First-principles data

At the r2SCAN+rVV10 level, orthorhombic BiInCa (#62) shows a real part of the dielectric function at 633 nm of 4.2 and an optical dielectric constant (imaginary part, 633 nm) of 24.
According to DFT-r2SCAN, rhombohedral IrRhMg2O6 (#146) has a second-order elastic constant C11 of 317 GPa, a second-order elastic constant C12 of 147 GPa, a second-order elastic constant C13 of 161 GPa, a second-order elastic constant C33 of 285 GPa, a second-order elastic constant C44 of 103 GPa and a second-order elastic constant C14 of -10.1 GPa.
At the DFT-r2SCAN level, cubic Sn4Ni4Ca3 (#217) shows a normalized volume derivative of the magnetic moment, (V/M)(dM/dV) of 1.62 and a bulk modulus under hydrostatic loading of 79.5 GPa.
According to DFT-r2SCAN, tetragonal AuCu4 (#87) has a DOS at the Fermi level (SOC included) of 0.28 per eV per atom.
According to r2SCAN + spin-orbit coupling, holes in trigonal WZrBaO6 (#163) has a Seebeck coefficient at 600 K and a carrier concentration of 1e+18 cm⁻³ of 680 uV/K, a Seebeck coefficient at 600 K and a carrier concentration of 1e+19 cm⁻³ of 482 uV/K, a Seebeck coefficient at 600 K and a carrier concentration of 1e+20 cm⁻³ of 292 uV/K and a Seebeck coefficient at 600 K and a carrier concentration of 1e+21 cm⁻³ of 138 uV/K.
At the DFT-r2SCAN level, NaAg(NO2)2 (Fdd2) shows an electron Fröhlich parameter αe of 10.9, a Frohlich coupling strength for holes of 11.1 and a mean longitudinal optical phonon energy of 26 meV.
According to DFT-r2SCAN, tetragonal CoLaBN (#129) has a 300 K lattice-scattering resistivity in the basal plane of 30.81 micro-ohm cm, a phonon-limited resistivity along the c axis at 300 K of 34.29 micro-ohm cm, an electron-phonon coupling strength λ of 0.246 and an electron mean free path λ (300 K) of 11.57 nm.
According to r2SCAN+rVV10, triclinic C18H10N4O4Zn(01-1) (#2) (outermost layer a half layer of C, subsurface H) has an average surface stress (fxx + fyy)/2 (positive in tension) of 0.1 N/m.
At the DFT-r2SCAN level, monoclinic NiCr3N (#11) shows a principal component of the electric field gradient at the nickel site of 2.21 ×10²¹ V/m², a quadrupole asymmetry parameter for nickel of 0.55, a magnitude of e²qQ/h at the Ni site of 8.67 MHz, a frequency of the uppermost Ni NQR line of 4.55 MHz, a principal component of the electric field gradient at the nitrogen site of -0.65 ×10²¹ V/m² and a quadrupole asymmetry parameter for nitrogen of 0.93.
According to DFT-r2SCAN, rhombohedral AuPd2NiBa6 (#146) has a Bader partial charge averaged over Ba sites of 1.00 e, a Bader partial charge averaged over Ni sites of -1.48 e, a Bader partial charge averaged over Pd sites of -1.57 e and a Bader partial charge averaged over Au sites of -1.39 e.
At the r2SCAN+rVV10 level, tetragonal C5H12N8O8 (#82) shows a modulus of rigidity of 11.2 GPa, an elastic modulus (E) of 28.4 GPa, a Poisson's ratio of 0.27, a D_calc of 1.89 g/cc, a bulk modulus under hydrostatic loading of 19.9 GPa and a universal anisotropy factor AU of 1.0.
According to PET-OMat-S (machine-learned potential), trigonal Os3As2 (#164) ([0001], [11-20] shear strain component = +4.5%) has a softest optical mode frequency at q = 0 (negative if unstable) of 72.07 cm-1.
According to DFT-r2SCAN, monoclinic PaPtMnO6 (#15) (temp. 300 K) has a phonon thermal conductivity of 5.3 W/m-K, an isotopically pure κph of 5.3 W/m-K, a κL at 100 nm grain size of 3.8 W/m-K, a lattice heat diffusivity of 2.0 mm²/s, a CV of 2.68 MJ/(m³ K) and an anharmonic phonon linewidth as a percentage of phonon frequency (weighted by heat capacity) of 1.3.
At the DFT-r2SCAN level, Sm9Ga4 (I4/m) shows a modulus of rigidity of 25.9 GPa, an elastic modulus (E) of 66.5 GPa, a Poisson's ratio of 0.28, a D_calc of 7.50 g/cc, a bulk modulus under hydrostatic loading of 50.9 GPa and a universal anisotropy factor AU of 0.59.
According to r2SCAN and r2SCAN+rVV10, In7AlP8 (F-43m) has a maximum Pockels coefficient r_max of 2.34 pm/V, a largest product of the cubed refractive index and the Pockels coefficient of 65.2 pm/V, a max. EO figure of merit n³r/εr (εr parallel to the field) of 5.43 pm/V and an index of refraction (n) of 3.034.
According to DFT-HSE06, monoclinic CrMn2NaCl8 (#10) has a calculated lowest direct bandgap of 2.46 eV.